Simulation summary

MnCu10SrSb4S13 (Fmm2)
functional: HSE
calculated band gap Eg: 1.65 eV

InMn2K3Cl9 (P-3m1)
functional: HSE
calculated band gap Eg: 0.32 eV